Simulation summary

According to r²SCAN+U, Mn₃Zn₂O₈ (space group Pmn2₁, No. 31) has a compression modulus of 164 GPa.
At the r²SCAN+rVV10 level, C₄H₅N₉Zn (space group P2₁/c, No. 14) shows a compression modulus of 16 GPa.
According to r2SCAN meta-GGA, Co₄Sr₃Ge₄ (space group I4̄3m, No. 217) has a compression modulus of 73 GPa.
According to r2SCAN meta-GGA, Hf₅K₄O₁₂ (space group P3̄m1, No. 164) has a compression modulus of 147 GPa.